Formula; Space group; Theory; Computed band gap, with any spin-orbit shift, less the depth of the self-trapped hole's level [eV]
K₂H(CN); R3m, No. 160; derived from HSE06, and from the study of self-trapping (r2SCAN+rVV10, with the carrier's self-interaction removed), with any spin-orbit correction; 0.66